Simulation summary

| crystal | space group | theory | result |
|---|---|---|---|
| Ru2PtNiAl4 | P4mm | HISS+SOC | cell volume (8 atoms) 103.7 Å³ |
| BaP | P-6m2 | PET-OMat-S (machine-learned potential) | volume of the conventional unit cell 135.7 Å³; number of formula units Z 2 |
| Ga3AlAs4 | Amm2, no. 38 | DFT-PBE | volume of the unit cell 382.1 Å³; number of formula units Z 2 |
| Mg2AgGa | P4/mmm, no. 123 | DFT (r2SCAN) | cell volume V 72.96 Å³; number of formula units Z 1 |